Computed values

We ran r²SCAN on rhombohedral ZrSc₂N₂ (R3̄m) and found that its bulk modulus is 138 GPa.
When Ta (110) grown on cubic ZnS (110) is calculated with r2SCAN+rVV10, the shortest distance across is 2.47 Å and the interface dipole is 0.88 eV.
We ran r²SCAN on Sc5RhIn4 (P4/mmm) and found that its colour CIELAB (L*) is 74, its colour CIELAB (a*) is 0.00, its colour CIELAB (b*) is 0.00 and its colour CIELAB (C*) is 0.00.
We ran r2SCAN+rVV10 on triclinic NbS₂F₂(102̄) (P1̄) (half a plane of S termination above half a plane of S and F) and found that its outer atoms move out from slab middle (S) is -0.06 Å.
We ran r²SCAN on monoclinic Ru₂Sb₃Te (Pm) and found that its mean Bader basin volume (Ru) is 18.3 Å³, its mean Bader basin volume (Sb) is 23.5 Å³ and its mean Bader basin volume (Te) is 25.2 Å³.
When monoclinic Sn₂PbMgTe₄ (P2/m) is calculated with r2SCAN0, the volume is 31.2 Å³ per atom.
We ran r2SCAN+SOC on LiBaNb2O6F (I-4m2) and found that its valence spin splitting is 0.00 meV and its conduction spin splitting is 0.00 meV.
When orthorhombic Sn₃CaBa (Cmce) is calculated with r²SCAN, the states at the Fermi level is 0.13 per eV per atom.
We ran r²SCAN on hexagonal ordered Ba₀.₅Ca₀.₅Ag₂ (P6/mmm) and found that its plasma energy (a) is 4.8 eV and its plasma energy (c) is 3.1 eV.
We ran r2SCAN with HSE06 band edges on a Ni atom occupying a Mg lattice site (Ni_Mg) in cubic magnesium phosphide (remark: further charges may be stable) and found that its emission width at 300 K (electron capture at charge +1) is 0.31 eV.
When orthorhombic InLaOSe₂ (Aem2) is calculated with HSE, the electronic permittivity is 6.93, the refractive index is 2.63, the birefringence is 0.066, the reflectance below the gap is 0.202 and the electronic polarisability is 18.4 Å³ per formula unit.
We ran r²SCAN on the (Ir_Zn + Zn_Ir) defect complex in tetragonal ZnIr₉Ti₂ (P4/mmm) (charge: 0) and found that its energy to exchange two nearby atoms is -0.74 eV.